Calculated properties

When orthorhombic Cu2Te3Ti (Pmmn) is calculated with r2SCAN+rVV10, the energy above the convex hull of competing phases is 53 meV atom⁻¹. We ran HSE06 hybrid DFT on tetragonal HfTe2 (I-42d) (using the GeTe2 cell parameters) and found that its calculated smallest valence-to-conduction band gap at the same k-point is 1.431 eV. When rhombohedral Co2LaSi (R-3m) is calculated with HISS, the lowest ω_opt(Γ) (< 0 if imaginary) is 78.02 cm-1. When monoclinic Mn2Na3Se6U (C2/m) is calculated with HSE06 hybrid DFT, the calculated smallest valence-to-conduction band separation at the same k-point is 1.41 eV. When monoclinic Au3Ga3Pd (C2/m) is calculated with r2SCAN meta-GGA, the ΔHf is -0.23 eV/atom. We ran r2SCAN meta-GGA on orthorhombic Ba3GeIn (Fmmm) and found that its Bader volume averaged over Ba sites is 33.2 Å^3, its Bader volume averaged over In sites is 52.6 Å^3 and its Bader volume averaged over Ge sites is 44.5 Å^3. When triclinic BBi (P-1) is calculated with r2SCAN+rVV10, the ΔHf is 0.05 eV/atom. We ran r2SCAN meta-GGA on rhombohedral Ag2Be2F7Rb (R32) and found that its E above hull is 61 meV atom⁻¹, its cohesive energy of the solid is 4.30 eV/atom and its D_calc is 4.22 g cm⁻³. When tetragonal AuIn2LaPt (P4/nmm) is calculated with r2SCAN meta-GGA, the reflectivity at 450 nm is 42 %, the reflectivity at 550 nm is 55 %, the reflectivity at 633 nm is 58 % and the reflectivity at 650 nm is 58 %. We ran r2SCAN meta-GGA on orthorhombic B2Ir7Sc3 (Cmmm) and found that its shortest Ir–B distance is 2.02 angstrom and its shortest Sc–Ir distance is 2.80 angstrom. We ran r2SCAN+rVV10 on triclinic C20H20N2O6 (P-1) and found that its splitting of the top two valence bands is 0.82 eV. We ran r2SCAN+rVV10 with HSE06 band edges on an orthorhombic NiSi(001) contact on cuprite Cu2O(110) (remark: this method failed a lab check: a barrier's change between two metals on one substrate) and found that its n-type barrier height is 0.42 eV and its p-type barrier height is 1.54 eV. We ran r2SCANh on triclinic NO47Si15TaTi8 (P1) and found that its total magnetic moment per atom is 0.00 μB per atom. When triclinic C13H13CuKN2O3S (P-1) is calculated with r2SCAN+rVV10, the electron DOS effective mass is 9.9 m_e, the CB effective density of states at 300 K is 7.8e+20 per cm³, the E(next same-spin CB) − E(lowest CB) is 0.00 eV, the energy distance to the bottom of the conduction band of opposite spin is 0.91 eV, the hole eff. mass is 15 m_e and the density-of-states mass md* for holes is 12 m_e. We ran r2SCAN meta-GGA on tetragonal Ag2F2SeSr2Te (P4mm) and found that its calculated energy band gap is 1.52 eV. We ran r2SCAN meta-GGA on Ca3Cu4Ga2 (C2/m) and found that its spectral width of the indefinite-permittivity range is 0.00 eV and its average imaginary part of the interband relative permittivity (800–2500 nm) is 43.